formula & space group & functional & result \\
\hline
LiInS2 & Pna21 & r²SCAN+D3 & cell volume V (Z = 4) 358.7 Å³ \\
SiBiTe3 & P-31m & HSE06+D3(BJ) & conventional cell volume 309.2 Å³; number of formula units Z 2 \\
cesium uranium neptunium telluride Cs2UNp2Te6 & #12 & r²SCAN+rVV10 & volume of the conventional unit cell (22 atoms) 953.3 Å³ \\
BaSbAs2 & #12 & r2SCAN & cell volume (16 atoms) 485.3 Å³ \\
cubic CsPbF3 & Pm-3m & r2SCAN & unit cell volume 110.7 Å³; number of formula units Z 1 \\
RbKSe6At2 & #146 & PBEsol & cell volume V (hexagonal axes) 1329 Å³; number of formula units Z 3 \\
CuAu-ordered AlGaN2 & P-4m2 & SevenNet-l3i5 (machine-learned potential) & unit cell volume (4 atoms) 44.66 Å³ \\
intermetallic Sc6IrCo5 & #65 & SevenNet-0 (machine-learned potential) & unit cell volume (Z = 2) 373.9 Å³; volume per atom 15.58 Å³ \\